Formula; Space group; Theory; Result
Pd2NiSn; Fm-3m; MACE-MPA-0 (machine-learned potential); "unit cell volume 247.2 Å³; number of formula units Z 4; volume per atom 15.45 Å³"
trigonal SrAg2SeTe; P3m1; PET-OMAD-S (machine-learned potential); unit cell volume (5 atoms) 129.5 Å³
cubic Ba2MnTiO6; Fm-3m; r2SCAN+U; unit cell volume (40 atoms) 492.8 Å³
monoclinic TaMo4; C2/m; r²SCAN; unit cell volume (10 atoms) 161.0 Å³
MgGeSb2; Pna21; GGA-PBE; "unit cell volume 519.0 Å³; number of formula units Z 4"
cubic Ni3TaSe4; P-43m; r2SCAN+rVV10; "unit cell volume (8 atoms) 163.4 Å³; volume per atom 20.43 Å³"
tetragonal Rb3KAl4F16; P-4; r²SCAN; "unit cell volume 398.2 Å³; number of formula units Z 1; volume per atom 16.59 Å³"
β-lithium stannate; -; HSE; "unit cell volume 476.2 Å³; number of atoms in the cell 48; volume per atom 9.920 Å³"
hexagonal CsAcO2; P63/mmc; r2SCAN+rVV10; "unit cell volume 179.4 Å³; number of formula units Z 2"
Bi2CrV2WO14; P-1; r2SCAN+rVV10; unit cell volume (40 atoms) 502.4 Å³
tetragonal Co2PtNiSi2; P-4m2; HISS; "unit cell volume 74.54 Å³; number of formula units Z 1"
monoclinic Hf2Zr3AlSi2N; C2/c; r²SCAN; "unit cell volume 616.7 Å³; number of atoms in the cell 36"
hexagonal ReSSe; P63mc; rev-vdW-DF2; "unit cell volume 112.4 Å³; number of formula units Z 2; volume per atom 18.74 Å³"
rhombohedral cadmium germanium nitride (CdGeN2); R-3m; r²SCAN; "unit cell volume (hexagonal axes) 196.8 Å³; number of atoms in the cell 12"
monoclinic Hf2TiPd4As4; Pm; r²SCAN; unit cell volume (Z = 1) 191.9 Å³
orthorhombic Ti3LiAl2; Cmmm; GGA-PBEsol; unit cell volume (12 atoms) 188.6 Å³
rhombohedral Pb3ZnS4; R-3m; r²SCAN; "unit cell volume (hexagonal axes) 570.6 Å³; number of atoms in the cell 24; volume per atom 23.77 Å³"
CdGeBi2; I-42d; HSE; "unit cell volume (Z = 4) 556.1 Å³; volume per atom 34.75 Å³"
tetragonal HfNiSi; P4/nmm; DFT-LDA; "unit cell volume 84.21 Å³; number of atoms in the cell 6"
tetragonal TaVW4Al2; P-4m2; r²SCAN; "unit cell volume 123.0 Å³; number of atoms in the cell 8"
tetragonal CsKCl2F2; P4/mmm; r²SCAN; "unit cell volume 310.4 Å³; number of atoms in the cell 12"
monoclinic MgCdTeS; Cm; PET-MAD-S 1.6+D3(BJ) (machine-learned potential); "unit cell volume 679.6 Å³; number of formula units Z 6; volume per atom 28.32 Å³"
monoclinic Hg2PuF4; C2/m; r2SCAN+U; "unit cell volume 336.3 Å³; number of formula units Z 2; volume per atom 24.02 Å³"
orthorhombic Mn2NiPt6; Fmmm; r²SCAN; unit cell volume (36 atoms) 521.3 Å³